Pd₂Ag₄Au₃ in C2/m / DFT-r2SCAN / second-order elastic constant C44 54.6 GPa / second-order elastic constant C55 32.4 GPa / second-order elastic constant C66 49.6 GPa / second-order elastic constant C15 13.0 GPa / second-order elastic constant C25 4.2 GPa / second-order elastic constant C35 -16.2 GPa
LaAlTe2 in Pm, -3.6% uniaxial strain along [001], other dimensions held / SCAN0 / calculated band gap 1.46 eV